| Compound | Space group | Case | Functional | Remark | Result | measured |
|---|---|---|---|---|---|---|
| hexagonal La2O2S | - | - | r²SCAN + SOC | - | valence-band spin splitting Δ_v 0.00 meV; linear spin-splitting coefficient for holes 0.00 eV Å; conduction band spin-splitting energy 0.00 meV; conduction-band spin-splitting coefficient α 0.00 eV Å | - |
| hexagonal Mg3BN3 | - | - | HSE06 | - | theoretical minimum direct band gap 2.59 eV; theoretical density 2.41 g/cc; energy above the lowest-energy combination of other phases 38 meV per atom | density = 2.39 g/cm³ (hexagonal, Mg3BN3(I), low-pressure phase) |
| SrAg4Au2 | Cmmm | - | r²SCAN | metallic, and in good metals electrons carry most of the heat | bulk-to-shear modulus ratio 3.23; compressional wave velocity 3.30 km s⁻¹; shear sound velocity 1.54 km s⁻¹; Debye sound velocity v_D 1.74 km s⁻¹; Θ_D 187 K; minimum phonon thermal conductivity 0.47 W/mK | - |
| Mn3Ga | Fm-3m | - | r²SCAN | not the ground state | theoretical density 6.683 g/cc; average distance from each atom to its closest neighbor 2.665 Å; lattice parameter along the a axis 6.154 Å; average distance from the Ga site to its 8 nearest neighbors 2.665 Å | Mn3Ga (D0_3, Fm-3m): a = 5.91 Å (cubic, out-of-plane parameter, film on V (001)); Mn3Ga (tetragonal, I4/mmm): density = 7184 kg/m³ (300 K, from X-ray cell) |
| Li2ZnSnF6 | R3 | - | r²SCAN | - | density of states effective mass for electrons 0.79 m_e; N_c at 300 K 1.8e+19 cm⁻³; ΔE to next CB 2.85 eV; m_h* 2.5 m_e; m_h* (DOS) 13 m_e; hole effective density of states (Nv) at 300 K 1.2e+21 cm⁻³ | - |
| TlPbI3 | Cmcm | - | HSE06, corrected for spin-orbit coupling | - | theoretical minimum direct band gap 2.08 eV | band gap = 2.3 eV |
| hexagonal ZrO | - | - | r²SCAN | - | mass-specific heat capacity at 300 K 0.377 J g⁻¹ K⁻¹ | - |
| Ti3IrO | I4/mcm | point defect Sb_Ir, 1/8 substitution | PBEsol+U | - | density of states N(E) averaged over approximately E_F ± 0.4 eV 0.739 states/eV per atom | - |
| Ca3Ni8Sn | R3m | - | r²SCAN | - | bare plasma frequency ω_pl 2.48 eV; root mean square (RMS) electron velocity on the Fermi surface 2.20 ×10⁵ m/s; figure of merit ρ_0λ 18.8 ×10⁻¹⁶ Ω m²; lowest plasma frequency ω_p 2.09 eV; ω_p,max 2.65 eV; electrical resistivity times electron mean free path (ρ·λ) for transport along the best axis 16.7 ×10⁻¹⁶ Ω m² | - |
| V2F7 | C2/c | - | r²SCAN+U | - | rigidity modulus 19.3 GPa; Young's modulus of elasticity 46.8 GPa; lateral contraction ratio ν 0.21; theoretical density 3.03 g/cc; bulk modulus 9.1 GPa; universal anisotropy 11 | - |
| Hf2Ru (110) surface | P4/mmm | film thickness 4.5 Å | PBEsol | - | surface energy σ 1.99 J/m² | - |
| CaMgSe2 | R-3m | - | r²SCAN | - | 1D u_rms(Ca) at 0 K 0.051 Å; 1D u_rms(Mg) at 0 K 0.064 Å; 1D u_rms(Se) at 0 K 0.043 Å | - |